Formula  Symmetry  System  Functional  Remark  Result
alpha-quartz SiO₂  P3₂21  pair made of Si-site As and a Si vacancy defect (As_Si–v_Si)  PBE0  As_Si–v_Si(-1) has rearranged away from the named sites; the host may rearrange around As_Si–v_Si(-1); the host may rearrange around v_Si(-2)  pairing energy for As_Si⁺ + v_Si²⁻ ⇌ (As_Si–v_Si)⁻ (energy cost of separating the pair) 3.67 eV
θ-Al₂O₃  -  pair made of Al-site Hf and Al-site Hf (Hf_Al–Hf_Al)  r2SCAN meta-GGA  the host may rearrange around Hf_Al–Hf_Al(-1)  pairing energy for Hf_Al⁻ + Hf_Al⁰ ⇌ (Hf_Al–Hf_Al)⁻ (energy cost of separating the pair) 0.93 eV
h-BN  -  pair made of B-site Al and B-site Al (Al_B–Al_B)  PBE0  Al_B–Al_B(-1) has rearranged away from the named sites  pairing energy for Al_B⁻ + Al_B⁰ ⇌ (Al_B–Al_B)⁻ (energy cost of separating the pair) 1.21 eV
wurtzite AlN  P6₃mc  pair made of Al-site Ca and N-site O (Ca_Al–O_N)  HSE06 hybrid DFT  -  pairing energy for EF at the VBM (energy cost of separating the pair) 0.47 eV; pairing energy for EF at midgap (energy cost of separating the pair) 1.45 eV; pairing energy for EF at the CBM (energy cost of separating the pair) 0.53 eV; pairing energy for neutral pair from neutral constituents (energy cost of separating the pair) 5.73 eV
monoclinic HfO2  P21/c  Ba on Hf's site next to N on O's site  r2SCAN meta-GGA  the host may rearrange around Ba_Hf–N_O(+3); the host may rearrange around Ba_Hf(0); the host may rearrange around N_O(+3)  pairing energy for Ba_Hf⁰ + N_O³⁺ ⇌ (Ba_Hf–N_O)³⁺ (energy cost of separating the pair) 3.27 eV